Computed values

DFT (r2SCAN) gives La2Mg4IrCu (space group Amm2, no. 38) an unscreened plasma energy of the conduction electrons of 2.94 eV, a minimum unscreened plasma energy over polarizations of 1.92 eV, a position of the lowest plasmon resonance of 11.72 eV, a −ε1/ε2 at 633 nm of 0.21, a solar absorptivity of the opaque material of 40 % and a daylight transmittance of a 10 nm film of 25 %.
DFT (r2SCAN) gives Sr2RhZn5 (space group I4mm, no. 107) a real part of the dielectric function at 633 nm of -9.3 and a dielectric loss factor ε″ at 633 nm wavelength of 13.
r²SCAN+rVV10 predicts that amorphous gallium tin oxide (Ga0.87Sn0.13O1.565) (remark: a learned potential made the glass) has a κ_min (Cahill-Pohl, 300 K) of 1.1 W/m-K, a Cahill–Pohl κ_min in the high-temperature limit of 1.2 W/m-K, a longitudinal speed of sound of 5.64 km/s and a shear wave speed of 2.86 km/s.
r²SCAN+rVV10 gives W(110) on ZrO2(111) (baddeleyite structure) (remark: this method failed a lab check: a work of adhesion's change between two substrates) an interfacial cleavage energy of 1.80 J m-2, a metal–substrate work of adhesion Wa (not exceeding 2σ_metal) of 1.80 J m-2 and a Young's contact angle of 123 deg.
DFT (r2SCAN) gives La2RhCu4Ga3 (space group P-4m2) an unscreened plasma energy of the conduction electrons of 4.47 eV, a minimum unscreened plasma energy over polarizations of 3.08 eV, a position of the lowest plasmon resonance of 13.13 eV, a −ε1/ε2 at 633 nm of 0.59, a solar absorptivity of the opaque material of 35 % and a daylight transmittance of a 10 nm film of 33 %.
hybrid DFT (HSE06) gives Sb-site Bi (9-fold site) in BaPd6Sb4 (space group P-6m2, no. 187) (1 in 12) an average DOS within approximately ±0.4 eV of the Fermi level of 0.369 states/eV per atom.
DFT (r2SCAN) predicts that Sr2Zn3GaSn4 (space group P-4m2, no. 115) has a bandgap calculated with spin–orbit coupling (SOC) of 0.00 eV.
DFT (r2SCAN) predicts that the Pd5HgSb (113) surface (space group P4/mmm, no. 123) has a surface energy of 1.21 J m-2.
DFT (r2SCAN) gives Au5Al (space group Cmmm, no. 65) an Au-5d N(EF) per eV per Au atom of 0.089 and an Al-3p N(EF) per eV per Al atom of 0.41.
DFT (r2SCAN) gives beta-CaB4O7 a K0 of 144 GPa.
r²SCAN+rVV10 predicts that NbPd2Se3 (space group P21/m) has a principal EFG component Vzz at the Nb site of -2.73 ×10²¹ V/m², an EFG asymmetry parameter η at the Nb site of 0.90, an abs(CQ) for Nb of 21.1 MHz and a highest pure quadrupole resonance frequency of niobium of 3.28 MHz.
DFT (r2SCAN) gives Ag4CdHgSn2S4Se4 (space group P1) (at 2 GPa) a calculated lowest direct band-gap energy E_dir of 0.361 eV.
DFT (PBEsol) gives TaV2C2 (space group P63/mmc, no. 194) a mean atomic volume of 11.4 Å³ per atom.
DFT (r2SCAN) gives BaRu4B4 (space group P42/n, no. 86) a mean atomic volume of 13.1 Å³ per atom.
DFT (r2SCAN) gives Ni3Zn2Sb (space group P-3m1) (remark: metallic, and in good metals electrons carry most of the heat) a Pugh ratio (K/G) of 4.19, a P-wave velocity VP of 4.69 km/s, a S-wave velocity VS of 2.00 km/s, an average sound speed v_avg of 2.26 km/s, a Debye temperature θD of 286 K and a κL,min of 0.88 W/m-K.
DFT (PBEsol) gives TaCo2Ni (space group P4/mmm, no. 123) a ΔEf of -0.32 eV per atom.